- Ca2PI (R-3m): DFT (PBEsol) S(298.15 K) 144.36 J/(mol K)
- NbAl (P-6m2): r2SCAN meta-GGA S(298.15 K) 55.94 J/(mol K)
- IrRh (P-6m2): PET-OMAD-S (machine-learned potential) S(298.15 K) 65.88 J/(mol K)
- NiCuSb2 (P-3m1): DFT (PBEsol) S(298.15 K) 150.24 J/(mol K)
- BaAgSb (P-6m2): DFT (PBEsol) S(298.15 K) 142.86 J/(mol K)
- WC-type NbN, under 5 GPa pressure: DFT (PBEsol) S(298.15 K) 27.26 J/(mol K) [lab value: NbN (phase not stated) at ambient pressure: standard entropy 8.25 cal/(mol K) (298 K)]
- In3PAsSb (P3m1): PET-OMAD-S (machine-learned potential) S(298.15 K) 235.68 J/(mol K)
- BaCuP (P-6m2): DFT (PBEsol) S(298.15 K) 109.44 J/(mol K)
- Al2GaN3 (P-3m1): DFT (PBEsol) S(298.15 K) 80.22 J/(mol K)
- Sr2CaSe3 (P-3m1): PET-OMAD-S (machine-learned potential) S(298.15 K) 235.98 J/(mol K)
- SrZn2As2 (P-3m1): DFT (PBEsol) S(298.15 K) 187.35 J/(mol K)
- TaS (P-6m2): PET-OMAD-S (machine-learned potential) S(298.15 K) 58.46 J/(mol K)
- CdAlPSe (R3m): PET-OMAD-S (machine-learned potential) S(298.15 K) 126.12 J/(mol K)
- Sc2AsSe (P4/mmm): PET-OMAD-S (machine-learned potential) S(298.15 K) 121.28 J/(mol K)
- CaAuP (P63/mmc): DFT (PBEsol) S(298.15 K) 109.77 J/(mol K)
- Al3AsSb2 (P3m1): PET-OMAD-S (machine-learned potential) S(298.15 K) 190.74 J/(mol K)